## Hf3O3N2 (space group Cmcm), (110) facet
r2SCAN+rVV10 results
surface energy: 1.39 J m-2

## KAgSnTe2 (space group Pnma), (102) facet
r2SCAN+rVV10 results
remark: may be polar
surface energy: 0.34 J m-2

## SnWO4 (space group Pnna), (100) facet
DFT (r2SCAN) results
surface energy: 0.37 J m-2

## BeSiP2 (space group I-42d), (110) facet, BeSiP2-terminated, with BeSiP2 beneath
DFT (r2SCAN) results
surface energy: 1.21 J m-2

## MgLaIrGe2 (space group I-4m2), (100) facet, 8.3 Å slab
optB86b-vdW results
remark: doubtful: it includes the strain energy of another functional's geometry
surface energy: 1.39 J m-2

## MgHfO3 (space group R-3), (10-17) facet
r2SCAN+rVV10 results
surface energy: 1.35 J m-2

## Zr2V2C3 (space group C2/m), (100) facet, terminated by a half-occupied layer of C, with Zr beneath
DFT (r2SCAN) results
surface energy: 3.07 J m-2

## Ba2GaBiP (space group P21/m), (10-1) surface, ending in Bi over Ba
r2SCAN+rVV10 results
surface energy: 0.45 J m-2

## Sr2InSbO6 (space group P21/c), (110) surface
DFT (r2SCAN) results
surface energy: 1.32 J m-2

## TiO2-II (space group Pbcn), (110) facet, O-terminated, with Ti beneath
DFT (r2SCAN) results
surface energy: 1.21 J m-2
measured: TiO2 (rutile, P42/mnm): mean surface energy 2.2 J/m² (anhydrous surface)

## Nb3VBe4B4 (space group P-6m2), (30-31) facet
DFT (r2SCAN) results
surface energy: 3.50 J m-2

## Ta2W3Ge2Si8 (space group I4/mmm), (107) surface
r2SCAN+rVV10 results
surface energy: 2.42 J m-2

## CuGa15Bi8P8 (space group C2), (011) facet
r2SCAN+rVV10 results
surface energy: 0.71 J m-2

## C6H12N2O6P2Zn2 (space group P21/c), (10-1) facet, H-terminated, with a half-occupied layer of C, N and OH beneath
r2SCAN+rVV10 results
surface energy: 0.53 J m-2

## Sc3Ru4Zn5 (space group P-3m1), (11-21) facet
DFT (r2SCAN) results
surface energy: 1.63 J m-2

## Na3Mg3Sc3TeSe8 (space group Cm), (13-2) facet
DFT (r2SCAN) results
surface energy: 0.51 J m-2

## K2TlCl3 (space group Immm), (001) facet, 6.7 Å slab
HISS results
remark: doubtful: it includes the strain energy of another functional's geometry
surface energy: 0.28 J m-2

## HfTa2ReOsB2 (space group Amm2), (111) surface
DFT (r2SCAN) results
surface energy: 3.04 J m-2

## Ru2Al3 (space group I4/mmm), (103) facet, Al-terminated, with Ru beneath
DFT (r2SCAN) results
surface energy: 2.52 J m-2

## BaPrCuS3 (space group Cmcm), (132) facet
r2SCAN+rVV10 results
surface energy: 0.80 J m-2

## BaIn2O4 (space group P21/c), (100) facet, O-terminated, with BaIn beneath
DFT (r2SCAN) results
surface energy: 1.27 J m-2

## wurtzite LiBr, (11-20) facet
DFT (r2SCAN) results
surface energy: 0.21 J m-2

## Mo2NiP (space group P21/m), (012) facet, without spin polarization
DFT (r2SCAN) results
surface energy: 1.78 J m-2

## TiWMn2 (space group Fm-3m), (331) facet, without spin polarization
DFT (r2SCAN) results
surface energy: 3.55 J m-2

## wadsleyite (Mg2SiO4), (120) facet
DFT (r2SCAN) results
surface energy: 1.66 J m-2

## CaMgAuIn (space group Cmc21), (010) facet, 10.4 Å slab
PET-OMAD-S (machine-learned potential) results
surface energy: 0.68 J m-2

## Hf4Zr6Ir9AuGe2Sb8 (space group Cm), (15-1) facet
r2SCAN+rVV10 results
remark: may be polar
surface energy: 1.99 J m-2

## Pr2Ta2O7Cl2 (space group C2/m), (010) facet, Pr2Ta2O7Cl2-terminated, with Pr2Ta2O7Cl2 beneath
DFT (r2SCAN) results
surface energy: 1.06 J m-2

## HfTaN (space group P4/nmm), (100) facet, 4.9 Å slab
hybrid DFT (HSE06) results
remark: doubtful: it includes the strain energy of another functional's geometry
surface energy: 2.66 J m-2

## Sr3BiO6 (space group P21/c), (10-1) facet, O-terminated, with O and O beneath
DFT (r2SCAN) results
surface energy: 0.45 J m-2

## Mg3ZnTe4 (space group Pmn21), (010) surface
r2SCAN+rVV10 results
surface energy: 0.39 J m-2

## CaMg2Rh (space group Pnma), (010) facet, 11.7 Å slab
PET-MAD-S 1.6 (machine-learned potential) results
surface energy: 0.87 J m-2